Computed values

[r2SCAN] Ti6ZnGa2 [C2/m]: occupation n_3d per Ti atom = 2.9, normalized first moment of the occupied Ti 3d projected density of states about EF = -1.27 eV, occupation n_3d per Zn atom = 9.9, normalized first moment of the occupied Zn 3d projected density of states about EF = -7.44 eV, occupation n_4s per Ga atom = 1.2, normalized first moment of the occupied Ga 4s projected density of states about EF = -6.62 eV